Computed values

| Crystal | Space group | System | Method | Unrelaxed formation energy [eV] | Change of net moment [μB] |
|---|---|---|---|---|---|
| NiAs-type CuSn | P63/mmc | neutral Sn vacancy, Sn-rich | r²SCAN | 1.67 | 0.0 |